Crystal  Symmetry  Theory  Result
NaTl3Mo2O8  P-3m1  DFT (r2SCAN)  quadrupole coupling size (Mo) 0.704 MHz; highest NQR line (Mo) 0.211 MHz
Y2CoPdAl4  Amm2  DFT (r2SCAN)  quadrupole coupling size (Pd) 37.0 MHz; highest NQR line (Pd) 10.9 MHz
La2Hf2O5S2  I4/mmm  DFT (r2SCAN)  quadrupole coupling size (Hf) 926 MHz; highest NQR line (Hf) 198 MHz; field gradient Vzz (S) 0.64 ×10²¹ V/m²; field gradient's asymmetry (S) 0.00; quadrupole coupling size (S) 1.08 MHz; highest NQR line (S) 0.539 MHz
KLu(CO3)2  C2/c  DFT (r2SCAN)  quadrupole coupling size (Lu) 859 MHz; highest NQR line (Lu) 170 MHz; field gradient Vzz (C) 2.85 ×10²¹ V/m²; field gradient's asymmetry (C) 0.24
ErZnGa  P63mc  DFT (r2SCAN)  quadrupole coupling size (Ga) 17.4 MHz; highest NQR line (Ga) 8.69 MHz
CaLaIr2Zn  Imm2  DFT (r2SCAN)  quadrupole coupling size (La) 64.2 MHz; highest NQR line (La) 13.4 MHz; field gradient Vzz (Zn) 10.9 ×10²¹ V/m²; field gradient's asymmetry (Zn) 0.47; quadrupole coupling size (Zn) 32.3 MHz; highest NQR line (Zn) 9.30 MHz
La5Al2Sb  I4/mcm  DFT (r2SCAN)  quadrupole coupling size (Sb) 17.9 MHz; highest NQR line (Sb) 5.36 MHz
Tl4CaBr6  R-3c  r2SCAN+rVV10  quadrupole coupling size (Br) 19.7 MHz; highest NQR line (Br) 11.1 MHz
FeRh2B  Pnma  DFT (r2SCAN)  quadrupole coupling size (B) 0.207 MHz; highest NQR line (B) 0.117 MHz
NbCrGe  Pnma  DFT (r2SCAN)  quadrupole coupling size (Cr) 7.78 MHz; highest NQR line (Cr) 4.02 MHz; field gradient Vzz (Ge) -1.91 ×10²¹ V/m²; field gradient's asymmetry (Ge) 0.14; quadrupole coupling size (Ge) 9.07 MHz; highest NQR line (Ge) 1.51 MHz
Cu2MnCl6  P21/c  r2SCAN+U  quadrupole coupling size (Mn) 53.2 MHz; highest NQR line (Mn) 15.7 MHz
C12H9MnO3S  P21/m  r2SCAN+rVV10  quadrupole coupling size (S) 24.8 MHz; highest NQR line (S) 12.4 MHz
LaCu2Sb2O4Se2  I4/mmm  r2SCAN+rVV10  quadrupole coupling size (Cu) 10.7 MHz; highest NQR line (Cu) 5.37 MHz; field gradient Vzz (Sb) -16.9 ×10²¹ V/m²; field gradient's asymmetry (Sb) 0.00; quadrupole coupling size (Sb) 221 MHz; highest NQR line (Sb) 66.4 MHz
KV3O6(SeO3)2  P63  DFT (r2SCAN)  quadrupole coupling size (V) 7.35 MHz; highest NQR line (V) 1.50 MHz
K7CaGd2B15O30  R32  DFT (r2SCAN)  quadrupole coupling size (Gd) 130 MHz; highest NQR line (Gd) 64.9 MHz
SrPdZn  P-6m2  DFT (r2SCAN)  quadrupole coupling size (Pd) 70.5 MHz; highest NQR line (Pd) 21.1 MHz; field gradient Vzz (Zn) 7.45 ×10²¹ V/m²; field gradient's asymmetry (Zn) 0.00; quadrupole coupling size (Zn) 22.0 MHz; highest NQR line (Zn) 6.59 MHz
Ca2Rh4Ge3Sb  P-4m2  DFT (r2SCAN)  quadrupole coupling size (Sb) 227 MHz; highest NQR line (Sb) 68.0 MHz
ScHfRu2  P4/mmm  DFT (r2SCAN)  quadrupole coupling size (Hf) 185 MHz; highest NQR line (Hf) 39.6 MHz; field gradient Vzz (Ru) -0.11 ×10²¹ V/m²; field gradient's asymmetry (Ru) 0.00; quadrupole coupling size (Ru) 1.18 MHz; highest NQR line (Ru) 0.355 MHz
ordered Sr0.5Ca0.5AgSb  P-3m1  r2SCAN+rVV10  quadrupole coupling size (Sb) 160 MHz; highest NQR line (Sb) 48.0 MHz
VMnSi  P-62m  DFT (r2SCAN)  quadrupole coupling size (Mn) 9.22 MHz; highest NQR line (Mn) 2.54 MHz
RbBrCl  I4/mmm  r2SCAN+rVV10  quadrupole coupling size (Br) 658 MHz; highest NQR line (Br) 329 MHz; field gradient Vzz (Cl) 8.37 ×10²¹ V/m²; field gradient's asymmetry (Cl) 0.00; quadrupole coupling size (Cl) 16.5 MHz; highest NQR line (Cl) 8.26 MHz
VOF3  P21/c  r2SCAN+rVV10  quadrupole coupling size (O) 1.43 MHz; highest NQR line (O) 0.389 MHz
LaMgNi2  P63/mmc  DFT (r2SCAN)  quadrupole coupling size (Mg) 14.7 MHz; highest NQR line (Mg) 4.42 MHz; field gradient Vzz (Ni) 4.23 ×10²¹ V/m²; field gradient's asymmetry (Ni) 0.00; quadrupole coupling size (Ni) 16.6 MHz; highest NQR line (Ni) 8.28 MHz
SrMgIn  C2/m  DFT (r2SCAN)  quadrupole coupling size (Mg) 2.87 MHz; highest NQR line (Mg) 0.856 MHz; field gradient Vzz (In) 6.35 ×10²¹ V/m²; field gradient's asymmetry (In) 0.98; quadrupole coupling size (In) 118 MHz; highest NQR line (In) 18.1 MHz
SrRhPdAl5  Imm2  DFT (r2SCAN)  quadrupole coupling size (Pd) 19.8 MHz; highest NQR line (Pd) 5.49 MHz
Rb2MgZn3F12  R-3m  DFT (r2SCAN)  quadrupole coupling size (Mg) 2.92 MHz; highest NQR line (Mg) 0.875 MHz; field gradient Vzz (Zn) -0.75 ×10²¹ V/m²; field gradient's asymmetry (Zn) 0.26; quadrupole coupling size (Zn) 2.20 MHz; highest NQR line (Zn) 0.653 MHz
Ca2TiIr4Si3  P-4m2  DFT (r2SCAN)  quadrupole coupling size (Ti) 5.02 MHz; highest NQR line (Ti) 1.08 MHz
C13H13Cl2NO  P21  r2SCAN+rVV10  quadrupole coupling size (N) 6.62 MHz; highest NQR line (N) 6.07 MHz
BaIn2Te4  Cccm  r2SCAN+rVV10  quadrupole coupling size (In) 53.4 MHz; highest NQR line (In) 8.66 MHz
PbY2Br2  R-3m  r2SCAN+rVV10  quadrupole coupling size (Br) 35.9 MHz; highest NQR line (Br) 18.0 MHz
Hf4TaN4  I4/m  DFT (r2SCAN)  quadrupole coupling size (Ta) 522 MHz; highest NQR line (Ta) 112 MHz; field gradient Vzz (N) -0.43 ×10²¹ V/m²; field gradient's asymmetry (N) 0.55; quadrupole coupling size (N) 0.213 MHz; highest NQR line (N) 0.188 MHz
BaPdPtGa2  I-4m2  DFT (r2SCAN)  quadrupole coupling size (Pd) 83.3 MHz; highest NQR line (Pd) 25.0 MHz; field gradient Vzz (Ga) -3.66 ×10²¹ V/m²; field gradient's asymmetry (Ga) 0.63; quadrupole coupling size (Ga) 15.2 MHz; highest NQR line (Ga) 8.07 MHz